r²SCAN run on BaHgSn (P63/mmc), (11-24) surface, ending in BaHgSn over BaHgSn finished: tensile surface stress averaged over directions = 0.4 N/m
r2SCAN with HSE06 band edges run on W2CuBiO8 (P-1), nitrogen dopant on an oxygen site, site 2i at 0.46 0.3 0.52 (remark: further charges may be stable) finished: zero phonon line (electron capture at charge 0) = 1.78 eV, relaxation energy (electron capture at charge 0) = 0.54 eV, mean phonon energy (electron capture at charge 0) = 45 meV, classical barrier to nonradiative capture (electron capture at charge 0) = 0.72 eV, emission peak if radiative (electron capture at charge 0) = 1.24 eV, emission width at 300 K (electron capture at charge 0) = 0.44 eV
PBEsol run on Al2YbGe2 (P-3m1), neutral missing ytterbium atom, 30-atom cell, from the pure elements finished: defect formation energy = 3.00 eV
r²SCAN run on InRh2Mg (Fm-3m) finished: nearest neighbours (Mg–Rh) = 2.72 Å, nearest neighbours (Rh–In) = 2.72 Å
r2SCAN+rVV10 run on La2NiSb4 (P-4m2) finished: interband ε2 (0.5 eV) = 91, interband ε2 (0.75 eV) = 39, interband ε2 (1 eV) = 21, interband ε2 (1.25 eV) = 17, interband ε2 (1.5 eV) = 11, interband ε2 (2 eV) = 7.6
r²SCAN run on ZrSrSi2O7 (P21/c) finished: mean electron mass = 8.10 m_e
r²SCAN run on Mg2SeS (I-42d), at 600 K finished: median free path (heat carriers) = 47 nm, median speed (heat carriers) = 2.8 km/s, median lifetime (heat carriers) = 15 ps
PET-MAD-S 1.6 (machine-learned potential) run on CdNa2Cs2P2 (R-3m) (remark: without LO-TO splitting) finished: top optical phonon = 354 cm-1
r²SCAN run on SnZnAu5 (P4/mmm) (remark: elastically unstable) finished: elastic constant (C11) = 133 GPa, elastic constant (C12) = 87.4 GPa, elastic constant (C13) = 104 GPa, elastic constant (C33) = 123 GPa, elastic constant (C44) = 6.6 GPa, elastic constant (C66) = -14.0 GPa
r²SCAN run on Pd2CuF6 (P21/c) finished: largest atomic moment = 1.35 μB, lead of parallel spins over the best other order = -84 meV per magnetic atom
r2SCAN+rVV10 run on C12H9N3O2S (P-1) finished: volume = 9.7 Å³/atom
r²SCAN run on ScLaF6 (Fm-3m) finished: electrons per atom (filled shells, F 2p) = 5.6, band centre from the valence band top (filled shells, F 2p) = -0.90 eV
r²SCAN run on InZn3ScO6 (R3m) finished: energy of formation = -2.12 eV/atom
r2SCAN+rVV10 run on CuGa2Cl8 (P21/c) finished: magnetisation = 0.042 T
r²SCAN run on PtFe2Cr (I-4m2) finished: site moments (Cr) = -2.97 μB, site moments (Pt) = 0.20 μB
r²SCAN run on MgHf2InB4 (Pmm2) finished: volume = 12.8 Å³/atom
r2SCAN+rVV10 with HSE06 band edges run on NbC(100) contact to monolayer MoSe2 (remark: this method failed a lab check: a barrier's change between two contacts, against spectra) finished: electron barrier = 0.307 eV, hole barrier = 1.50 eV
HISS run on GaCe3N (Pm-3m) finished: theoretical band gap = 0.00 eV
r²SCAN run on MgNa4Ge2Se6 (C2) finished: largest shear thickness coupling k2 = 0.3 %, largest clamped film e31f = 0.09 C/m², largest harvesting figure = 0.08 GPa
rev-vdW-DF2 run on OsMnSe2 (P-4m2) finished: orbital moment of the most magnetic element = 0.095 μB
r²SCAN run on InY3O6 (Cmc21) (remark: signs depend on the cell's orientation) finished: electrons' part of the Pockels coefficient (r23) = 0.22 pm/V, electrons' part of the Pockels coefficient (r33) = 0.22 pm/V, electrons' part of the Pockels coefficient (r13) = -0.05 pm/V, electrons' part of the Pockels coefficient (r51) = -0.04 pm/V, electrons' part of the Pockels coefficient (r42) = 0.21 pm/V
HSE06 run on MoGe2O6(001) surface (C2/c), 7.9 Å film finished: net moment = 0.07 μB/atom
DD-RSH-CAM run on AuTaO3 (R-3c), on the lattice of AgTaO3 finished: theoretical smallest direct gap = 3.109 eV
r²SCAN run on Ni4La3Ca3 (Amm2) finished: states at the Fermi level per eV per atom of its element (Ca 3d) = 0.48, states at the Fermi level per eV per atom of its element (La 5d) = 0.93, states at the Fermi level per eV per atom of its element (La 4f) = 0.075, states at the Fermi level per eV per atom of its element (Ni 3d) = 0.34
r²SCAN run on AgLaSrGe (F-43m) finished: absorption of a small sphere in water (400 to 700 nm) = 18 μm²/μm³, absorption of a small sphere in water (700 to 1350 nm) = 5.9 μm²/μm³
r²SCAN run on bixbyite In2O3 (Ia-3), Zn on In's site next to a vacancy of In (remark: the host may rearrange around Zn_In–v_In(0); the host may rearrange around v_In(+1)) finished: binding energy (positive if they attract) (Zn_In(-1) + v_In(+1) → Zn_In–v_In(0)) = 1.13 eV
r2SCAN+rVV10 run on Al2BaTe2Se2 (Cccm), at 600 K finished: lattice thermal conductivity = 0.76 W/(m K), isotopically pure lattice thermal conductivity = 0.77 W/(m K), lattice thermal conductivity in 100 nm grains = 0.65 W/(m K), lattice thermal diffusivity = 0.61 mm²/s, isochoric heat capacity = 1.26 MJ/(m³ K), heat capacity weighted anharmonic linewidth percent of frequency = 4.1
r2SCAN+rVV10 run on InSbSe (Cm), at 300 K finished: lattice thermal conductivity (a) = 2.5 W/(m K), lattice thermal conductivity (b) = 5.1 W/(m K), lattice thermal conductivity (c) = 1.5 W/(m K)
r²SCAN run on In3Y2N5 (R-3m) finished: density = 7.34 g/cm³, energy above competing phases = 102 meV/atom, cohesive energy = 4.68 eV/atom
r²SCAN run on Co2MoNb2Ta (Fmm2) finished: energy of formation = -0.07 eV/atom
r2SCAN with HSE06's shift run on amorphous Ge26Se40S34 (remark: a learned potential made the glass; this method failed a lab check: Tauc gap, between like materials) finished: theoretical Tauc gap = 1.972 eV
r²SCAN run on CrOSe (C2/m) finished: rms displacement along one axis at 0 K (Cr) = 0.039 Å, rms displacement along one axis at 0 K (O) = 0.053 Å, rms displacement along one axis at 0 K (Se) = 0.041 Å